We ran r2SCAN+rVV10 on hexagonal Zr5Al3C(10-10)/CrVO4-type indium vanadate (001) and found that its minimum atom–atom distance between film and substrate is 1.87 angstrom and its interface dipole barrier is 0.845 eV. When InGaSTe (space group P-3m1) (-0.5% biaxial strain in the (0001) plane) is calculated with r2SCAN+rVV10 (remark: doubtful: the gap is so narrow that the bands may be crossed or inverted), the calculated minimum direct energy gap is 0.128 eV. When K2Pb2Ge2O7 (space group P-3, trigonal) is calculated with DFT (r2SCAN), the specific heat at constant volume at 298 K is 0.348 J g⁻¹ K⁻¹. We ran DFT (r2SCAN) on the (110) chalcopyrite ZnSnAs2 surface (space group I-42d, tetragonal) and found that its surface ionization potential is 5.07 eV. When La2YScO (space group P4/mmm, tetragonal) is calculated with r2SCAN+rVV10, the V/N is 24.9 A^3/atom. When hole carriers in xenotime-type ScAsO4 is calculated with HSE06 with spin–orbit coupling, the Seebeck coefficient α for a doping density of 1e+18/cm³ at 300 K is 695 μV/K, the Seebeck coefficient α for a doping density of 1e+19/cm³ at 300 K is 498 μV/K, the Seebeck coefficient α for a doping density of 1e+20/cm³ at 300 K is 306 μV/K and the Seebeck coefficient α for a doping density of 1e+21/cm³ at 300 K is 147 μV/K. We ran HSE06 with spin–orbit coupling on HgZnSe2 (space group I-42d) and found that its undoped thermopower S at 600 K with relaxation time inversely proportional to the DOS is -761 μV/K and its undoped thermopower S at 900 K with relaxation time inversely proportional to the DOS is -499 μV/K. We ran DFT (r2SCAN) on Y2Ni4Ge3Si (space group P-4m2, tetragonal) and found that its ε2^inter(3 eV) is 9.6 and its ε2^inter(5 eV) is 9.6. When Ba2Rh5B4 (space group Fmmm) is calculated with DFT (r2SCAN), the Drude plasma frequency is 3.00 eV, the rms electron group velocity at EF is 3.38 ×10⁵ m/s, the ρλ is 20.6 ×10⁻¹⁶ Ω m², the lowest plasma frequency ωp is 2.51 eV, the largest principal plasma frequency is 3.38 eV and the ρλ product along the best axis is 17.2 ×10⁻¹⁶ Ω m². We ran DFT (r2SCAN) on SrCrZr2N4 (space group Cmcm) and found that its Sr 4d contribution to N(EF) in states per eV per Sr atom is 0.16, its Cr 3d contribution to N(EF) in states per eV per Cr atom is 0.83, its Zr 4d contribution to N(EF) in states per eV per Zr atom is 0.45 and its N 2p contribution to N(EF) in states per eV per N atom is 0.13. When ordered ZnS0.6Te0.4 (space group I-4m2, tetragonal) is calculated with PET-MAD-S 1.6 (machine-learned potential) (remark: without LO-TO splitting), the ω_max(Γ) is 302 cm⁻¹. We ran r2SCAN+rVV10 on CsAgUS3 (space group Cmcm, orthorhombic) and found that its dNN(Ag–S) is 2.47 angstrom, its dNN(U–S) is 2.75 angstrom and its dNN(Cs–S) is 3.50 angstrom.